Computed values

[vdW-DF2] ZnTe: unit cell volume = 257.7 Å³, number of formula units Z = 4
[MS-B86bl] tetragonal In2ZnLa3 (P4/mmm, #123): cell volume = 175.1 Å³, number of formula units Z = 1
[r2SCAN] orthorhombic NiO2 (Pnnm, #58): unit cell volume (6 atoms) = 51.12 Å³
[rev-vdW-DF2] orthorhombic MnGeO2 (Cmc2_1, #36): unit cell volume (16 atoms) = 216.2 Å³, volume per atom = 13.51 Å³
[r2SCAN] monoclinic Pb2LiKS3 (Cm, #8): unit-cell volume (Z = 2) = 419.4 Å³
[r2SCAN] cubic AlPtY4 (F-43m, #216): volume of the conventional unit cell = 2527 Å³, number of formula units Z = 16
[r2SCAN+U] orthorhombic Mn3YBa2O7 (Pmmm, #47): unit-cell volume (13 atoms) = 180.8 Å³
[r2SCAN+rVV10] hexagonal PdLaSb (P6_3/mmc, #194): unit cell volume (Z = 2) = 151.1 Å³
[r2SCAN] orthorhombic TaMgB4 (Immm, #71): cell volume (12 atoms) = 109.9 Å³, volume per atom = 9.160 Å³
[r2SCAN] orthorhombic SnSr3S (Pnma, #62): cell volume (20 atoms) = 711.8 Å³
[r2SCAN+rVV10] monoclinic In4As2Se3 (Cc, #9): unit-cell volume (Z = 4) = 1044 Å³
[LDA] trigonal In3NPAs (P3m1, #156): cell volume (Z = 1) = 133.7 Å³
[r2SCAN+rVV10] monoclinic In3Te2Se2 (C2/m, #12): conventional cell volume = 388.8 Å³, number of formula units Z = 2
[PET-OMat-S (machine-learned potential)] monoclinic Mn2SeTe (P2/m, #10): volume of the conventional unit cell = 89.15 Å³, number of atoms in the cell = 4
[PBEsol] monoclinic K4CuAgSbBi (Cm, #8): cell volume (Z = 2) = 529.4 Å³, volume per atom = 33.09 Å³
[SevenNet-0 (machine-learned potential)] hexagonal HfCaO3 (P6_3/mmc, #194): unit cell volume (Z = 6) = 431.2 Å³
[PET-OMat-S (machine-learned potential)] LiCd3 (P63/mmc): unit-cell volume = 163.5 Å³, number of formula units Z = 2
[PBE] WCu (R-3m): conventional cell volume (hexagonal axes) = 86.77 Å³, number of atoms in the cell = 6
[HSEsol] KScTe2 (P63/mmc): conventional cell volume = 251.7 Å³, number of atoms in the cell = 8
[r2SCAN] cubic Co27Mn26Th (Pm-3m, #221): unit cell volume (54 atoms) = 638.8 Å³, volume per atom = 11.83 Å³
[AM05] trigonal Sn2BiAuCu (P3m1, #156): volume of the conventional unit cell = 115.7 Å³, number of formula units Z = 1, volume per atom = 23.14 Å³
[r2SCAN] tetragonal MoY2O6 (I4_1/acd, #142): cell volume V = 926.6 Å³, number of atoms in the cell = 72
[mBEEF] tetragonal Au3CaSi (I4mm, #107): unit cell volume = 198.9 Å³, number of atoms in the cell = 10
[r2SCAN] monoclinic Ni3CoMg4Si4 (Pm, #6): cell volume (Z = 1) = 159.1 Å³, volume per atom = 13.26 Å³
[r2SCAN+rVV10] monoclinic BiScPo3 (C2/m, #12): conventional cell volume = 698.8 Å³, number of atoms in the cell = 20
[LDA] SnGeSe2 (P4/mmm): unit cell volume (4 atoms) = 93.35 Å³
[PBEsol] InGaPSb (Cm): cell volume V = 430.5 Å³, number of formula units Z = 4
[r2SCAN] tetragonal W8Nb (I4/mmm, #139): cell volume (Z = 2) = 290.0 Å³, volume per atom = 16.11 Å³
[PBEsol] rhombohedral ZrSnI6 (R-3, #148): unit cell volume (hexagonal axes) = 925.5 Å³, number of formula units Z = 3
[MACE-MPA-0+D3(BJ) (machine-learned potential)] monoclinic Zn2Ge2PAs3 (C2, #5): unit cell volume = 349.2 Å³, number of formula units Z = 2
[r2SCAN] tetragonal SnNbRh2 (I4/mmm, #139): unit cell volume (Z = 2) = 129.0 Å³
[HSE06] trigonal YLiS2 (P-3m1, #164): unit cell volume (4 atoms) = 82.35 Å³